{"formula": "monoclinic ordered AlAs₀.₂Sb₀.₈", "sg": "Cm, monoclinic", "xc": "DFT (r2SCAN)", "mean distance from the Al site to its 4 nearest neighbours [Å]": 2.633}